Computed values

1. Ba-Pt-Sn compound BaPtSn3 in I4mm, no. 107: PBEsol + spin-orbit coupling Tc (μ* = 0.10) 0.00 K, Tc (μ* = 0.16) 0.00 K
2. CuZrSiP in P4/nmm, no. 129: r2SCAN Tc (μ* = 0.10) 0.00 K, Tc (μ* = 0.16) 0.00 K
3. Ba-Ni-Sn compound BaNiSn3 in I4mm, no. 107: PBEsol + spin-orbit coupling Tc (μ* = 0.10) 0.00 K, Tc (μ* = 0.16) 0.00 K
4. Sr-Au-Al compound SrAuAl in P213, no. 198: PBEsol + spin-orbit coupling Tc (μ* = 0.10) 0.00 K, Tc (μ* = 0.16) 0.00 K